DFT results

r2SCAN+SOC run on Hf₂MoGe₂ (space group P4/mbm) finished: unit cell volume (Z = 2) = 173.4 Å³
MACE-MPA-0 (machine-learned potential) run on Li₂TiO₃ (space group C2/c) finished: unit cell volume = 215.3 Å³, number of atoms in the cell = 24
PBEsol run on ScTaTi2P2 (space group I4mm) finished: unit cell volume = 181.6 Å³, number of formula units Z = 2
N12 run on Sr2PdAl (space group R3m) finished: unit cell volume (hexagonal axes, Z = 3) = 393.7 Å³
PET-OMAD-S (machine-learned potential) run on ordered InAs₀.₇₅Sb₀.₂₅ (space group P4̄m2) finished: unit cell volume (8 atoms) = 238.2 Å³
PBEsol run on Pd₅Si (space group Cmmm) finished: unit cell volume (12 atoms) = 172.0 Å³
LDA run on Tl₂H₂I₃Br (space group Fmm2) finished: unit cell volume = 910.9 Å³, number of formula units Z = 4
LDA run on ordered Sn₀.₅Ge₀.₅Se (space group R3̄m) finished: unit cell volume (hexagonal axes) = 279.4 Å³, number of atoms in the cell = 12
PW91 run on δ-WN (space group P6̄m2) finished: unit cell volume = 20.65 Å³, number of formula units Z = 1, volume per atom = 10.32 Å³
r²SCAN run on Ba2HfTiN4 (space group P4mm) finished: unit cell volume = 135.5 Å³, number of formula units Z = 1
r²SCAN run on Ba2Pt3Ga5 (space group Ibam) finished: unit cell volume = 843.6 Å³, number of formula units Z = 4
PBE run on SiSn (space group P-6m2) finished: unit cell volume (4 atoms) = 111.5 Å³, volume per atom = 27.87 Å³